Computed values

formula; space group; case; functional; remark; result
MgZrCu2; P63/mmc; -; r²SCAN; -; "elastic stiffness constant C11 178 GPa; elastic stiffness constant C12 64.8 GPa; elastic stiffness constant C13 65.8 GPa; elastic stiffness constant C33 222 GPa; elastic stiffness constant C44 48.0 GPa"
Ba3CeScS6; R-3c; -; r2SCAN+rVV10; -; "S 3p orbital occupancy per atom 5.1; S 3p-band center vs. VBM (occupied states) -3.08 eV"
RbLi2AsI6; R-3; -; r2SCAN+rVV10; -; "average partial charge on rubidium by Bader partitioning 0.84 e; average partial charge on lithium by Bader partitioning 0.91 e; average partial charge on arsenic by Bader partitioning 0.69 e; average partial charge on iodine by Bader partitioning -0.56 e"
YScSe2; P4/mmm; Cl dopant on a Se site (ClSe) (next to 2 Sc and 4 Y), 1 in every 16 substituted; PBEsol; -; average DOS within approximately ±0.4 eV of the Fermi level 0.610 states/eV per atom
ScNbV2P2; I4mm; -; r2SCAN+SOC; -; average volume per atom 15 A^3/atom
SmBi2O4Br; P4/mmm; -; r²SCAN; -; "modulus of elasticity in shear 39.3 GPa; modulus of elasticity 99.7 GPa; Poisson's ratio 0.27; density ρ 8.27 g/cm^3; bulk modulus (K) 64.5 GPa; universal anisotropy index A^U 1.6"
BaZr(BO3)2; R-3; O vacancy; r2SCAN with HSE06 band edges; further charges may be stable; "E(+2/0) - E_VBM 3.32 eV; E_CBM - E(+2/0) 2.73 eV; E(0/-1) - E_VBM 5.20 eV; E_CBM - E(0/-1) 0.86 eV; E(-1/-2) - E_VBM 5.73 eV; E_CBM - E(-1/-2) 0.32 eV"
SiAs12O20; I-4; wavelength: 248, thickness: 2000, diameter: 50, bias: 3, gap: HSE06, bands: semilocal; AMSET (on r2SCAN's bands); -; "μ_e in the photodiode 4.0 cm² V⁻¹ s⁻¹; hole mobility in the photodiode 2.7 cm² V⁻¹ s⁻¹"